Simulation summary

Task: estimate the DFT (r2SCAN) result for La2Mg2Sb2As (I4/mmm).
Answer: unit-cell volume (14 atoms) 405.7 Å³